We ran ensemble Monte Carlo (on r²SCAN's valleys corrected by HSE06, with an input set by hand) on ordered Mg<sub>0.8</sub>Zn<sub>0.2</sub>O [C2/m, no. 12] (bands: hse06, direction: fastest, kelvin: 300, field: 143, length: 50, mass: 0.22, alpha: 0.5, screening: 0.1548, deformation: 0.5) (remark: with an input chosen by hand) and found that its electron v<sub>d</sub>,max is 2.99 10⁷ cm/s, its field E at which electron v<sub>d</sub> reaches 90% of v<sub>max</sub> is 300 kV/cm, its electron drift velocity under an applied field of 143 kV/cm is 1.95 10⁷ cm/s, its ensemble-averaged electron energy at a field strength of 143 kV/cm is 0.081 eV, its average electron velocity over the first 50 nm at 143 kV/cm is 1.84 10⁷ cm/s and its Monte Carlo electron mobility along the field is 630 cm² V⁻¹ s⁻¹.
We ran r²SCAN and r²SCAN+rVV10 on CdTe [P6422] (remark: signs depend on the cell's orientation) and found that its linear electrooptic coefficient r41 (electronic only) is 0.00 pm/V.
When WTe<sub>2</sub> (tungsten telluride) [R3m, no. 160] is calculated with r²SCAN and r²SCAN+rVV10, the frequency of the highest polar LO mode is 246 cm-1.
When NiAg<sub>8</sub> [I4/mmm, no. 139] ([001], [100] shear strain component = +6.75%) is calculated with SG4, the reflectivity R(λ = 589 nm) is 81.89 %, the index of refraction n for 589 nm light is 0.912, the k (589 nm) is 4.059, the index of refraction n for 193 nm light is 0.974 and the k (193 nm) is 1.369.
We ran r2SCAN on HoWB4 [Pbam] and found that its root-mean-square displacement of boron atoms along a at 298 K is 0.058 angstrom, its u<sub>rms</sub>(B) along b at 298 K is 0.058 angstrom and its √⟨u_c²⟩ of B at 298 K is 0.062 angstrom.
When CaIr<sub>2</sub>Ge<sub>2</sub> [P4/nmm, no. 129] is calculated with r2SCAN, the hyperbolic window width is 0.00 eV and the avg. Im ε<sub>inter</sub> for λ from 800 to 2500 nm is 37.
When Sc<sub>2</sub>RhPt [P4/mmm, no. 123] is calculated with r2SCAN, the R at λ = 450 nm is 25 %, the R at λ = 550 nm is 49 %, the R at λ = 633 nm is 64 % and the R at λ = 650 nm is 64 %.
We ran r²SCAN+rVV10 with HSE06 band edges on a tungsten-on-niobium substitution in Rb<sub>2</sub>AgNbS<sub>4</sub> [Fddd, no. 70] and found that its no. of unpaired e⁻ (charge +1) is 0.00, its no. of unpaired e⁻ (charge 0) is 1 and its no. of unpaired e⁻ (charge -1) is 2.
We ran r2SCAN on CsMn(CN)3 [Fm-3m] (at 300 K) and found that its phonon thermal conductivity is 4.5 W m⁻¹ K⁻¹, its lattice contribution to thermal conductivity in the isotopically pure limit is 4.5 W m⁻¹ K⁻¹, its lattice thermal conductivity κ<sub>L</sub> for 100 nm grains is 4.1 W m⁻¹ K⁻¹, its thermal diffusivity of the lattice is 2.5 mm²/s and its C<sub>V</sub> is 1.81 MJ/(m³ K).
We ran HSE06 on W<sub>3</sub>TiC<sub>2</sub>Ge<sub>2</sub> [P3m1, no. 156] and found that its E<sub>form</sub> is -0.15 eV atom⁻¹.
We ran r2SCAN on MnP-type vanadium monosulfide (ε<sub>biax</sub> = -0.8% in the (010) plane) and found that its density of states within about 0.2 eV of the Fermi energy is 0.869 states/eV per atom, its energy relative to the unstrained structure is 1.779 meV atom⁻¹ and its avg. in-plane stress (+ = tension) is -2.607 GPa.
We ran r²SCAN with HSE06 band edges on a carbon-on-oxygen substitution in Li<sub>3</sub>SbO<sub>4</sub> (lithium orthoantimonate) [P2/c, no. 13] (on the 4g position, fractional coordinates 0.28, 0.4, 0.51) (remark: further charges may be stable) and found that its (2+/4+) charge transition level above the VBM is 2.23 eV and its (2+/4+) charge transition level below the CBM is 2.91 eV.
We ran LDA on HgPb<sub>3</sub>Se<sub>4</sub> [P-43m, no. 215] and found that its maximum phonon frequency at Γ (simulation cell) is 157.1 cm-1.
We ran r2SCAN on Sc<sub>5</sub>Mg<sub>4</sub>Zr [P4/mmm, no. 123] and found that its elastic constant C<sub>11</sub> is 90.4 GPa, its elastic constant C<sub>12</sub> is 27.3 GPa, its elastic constant C<sub>13</sub> is 51.3 GPa, its elastic constant C<sub>33</sub> is 55.2 GPa, its elastic constant C<sub>44</sub> is 62.9 GPa and its elastic constant C<sub>66</sub> is 33.2 GPa.
When CaAgRhF<sub>6</sub> [P4<sub>2</sub>nm, no. 102] is calculated with r2SCAN, the energy offset between the first and second valence bands is 0.04 eV.
We ran r²SCAN+SOC on Cs<sub>3</sub>YAc<sub>2</sub>O<sub>6</sub> [C2/m, no. 12] and found that its spin splitting of the valence band is 0.00 meV, its valence-band linear Rashba/Dresselhaus spin-splitting coefficient is 0.00 eV Å, its conduction band spin-splitting energy is 0.00 meV and its spin-splitting coefficient α<sub>CB</sub> is 0.00 eV Å.